Compound & Space group & Case & Method & Remark & Surface electron affinity [eV] \\
\hline
Ga2SbAs & I-42d & (001) surface, ending in half a plane of Ga over SbAs, from the bulk band edges & r²SCAN+rVV10 & - & 3.90 \\
Ba2RuO2Se2 & C2/m & (20-1) surface plane, Ba termination above O, from the bulk band edges & r2SCAN meta-GGA & - & 2.00 \\
hexagonal WSi2 & P6222 & (10-10) surface plane, a half layer of Si termination above Si, from the bulk band edges & HSE06 hybrid DFT & - & 3.80 \\
K2Sn(NH2)6 & R-3 & (10-11) surface plane, H termination above NH2, from the bulk band edges & HSE06 hybrid DFT & - & 1.40 \\
Li2TaNbO6 & R3 & (11-20) surface, ending in O over O and O, from the bulk band edges & HSE06 hybrid DFT & - & 4.04 \\
cubic double perovskite Sr2AlSbO6 & - & (100) surface plane, AlSbO4 termination above Sr2O2, from the bulk band edges & r2SCAN meta-GGA & - & 2.98 \\
Pr2USe5 & Pnma & (100) surface, ending in half a plane of Se over U, from the bulk band edges & r²SCAN+rVV10 & 4f levels left out & 4.10 \\
HfNH & F-43m & (110) surface plane, film thickness 10.4 Å & DFT-LDA & - & 3.03 \\
ordered ZnTe0.75Se0.25 & P-43m & (100) surface plane, a half layer of Zn termination above 2 Te, from the bulk band edges & HSE06 hybrid DFT & - & 3.37 \\
MgV4O10·4H2O & P-1 & (101) surface, ending in OH over H, from the bulk band edges & HSE06 hybrid DFT & - & 3.57 \\
MgHN & Ama2 & (110) surface plane, film thickness 7.0 Å & rev-vdW-DF2 & - & 2.73 \\
BaVF6 & R-3m & (11-20) surface, 3.7 Å film & DFT (PBEsol) & - & 5.21 \\